Simulation summary

intermetallic YRh₂Pd₃ in Cmmm by r2SCAN meta-GGA -> plasma energy 5.08 eV, RMS Fermi velocity 4.57 ×10⁵ m/s, product of electrical resistivity ρ and carrier mean free path λ 9.42 ×10⁻¹⁶ Ω m², minimum plasma energy ħω_p 4.16 eV, Drude plasma energy (maximum over directions) 5.58 eV, ρλ along the most favorable axis 7.36 ×10⁻¹⁶ Ω m²
CoPt3 in P-6m2 by r2SCAN meta-GGA -> plasma energy 7.08 eV, RMS Fermi velocity 5.24 ×10⁵ m/s, product of electrical resistivity ρ and carrier mean free path λ 6.31 ×10⁻¹⁶ Ω m², minimum plasma energy ħω_p 5.31 eV, Drude plasma energy (maximum over directions) 7.81 eV, ρλ along the most favorable axis 5.33 ×10⁻¹⁶ Ω m²